First-principles data

1. Gd2S3-type yttrium(III) oxide, Y vacancy, 4c site (0.18, 0.25, 0.2): r2SCAN with HSE06 band edges (remark: further charges may be stable) full width at half maximum of the emission band at room temperature for electron capture at charge -2 0.69 eV
2. MgGeAs2 (space group I-42d), As vacancy: HSE full width at half maximum of the emission band at room temperature for electron capture at charge 0 0.26 eV
3. calcium gallium sulfide (space group Fddd, #70), Ni incorporated on the Ga sublattice, Wyck. 32h, x/a = 0.12, y/b = 0.26, z/c = 0.75: r2SCAN with HSE06 band edges full width at half maximum of the emission band at room temperature for electron capture at charge 0 0.39 eV
4. molybdenite (molybdenum(IV) sulfide) (space group P6$_{3}$/mmc, #194), Ba incorporated on the Mo sublattice: DD-RSH-CAM (remark: further charges may be stable) full width at half maximum of the emission band at room temperature for electron capture at charge 0 0.18 eV
5. 1T-stannic selenide, Nb incorporated on the Sn sublattice: r2SCAN+rVV10 with HSE06 band edges emission linewidth at room temperature for hole capture by the 0 charge state 0.25 eV
6. MoO3-II (space group P21/m), Cl on O's site, site 2e at 0.23 0.25 0.45: r2SCAN+rVV10 with HSE06 band edges (remark: further charges may be stable) emission linewidth at room temperature for hole capture by the 0 charge state 0.55 eV
7. V$_{2}$Bi$_{4}$O$_{11}$ (space group P$\bar{1}$, #2), Mo incorporated on the vanadium sublattice: r2SCAN with HSE06 band edges (remark: further charges may be stable) emission linewidth at room temperature for hole capture by the 0 charge state 0.57 eV
8. AlLiK$_{2}$P$_{2}$ (space group Ibam, #72), Co incorporated on the Li sublattice: r2SCAN with HSE06 band edges (remark: further charges may be stable) full width at half maximum of the emission band at room temperature for electron capture at charge +1 0.38 eV